First-principles data

Na2TeO4 (I-42m) by PET-OMat-S (machine-learned potential) → unit cell volume (Z = 2) 279.7 Å³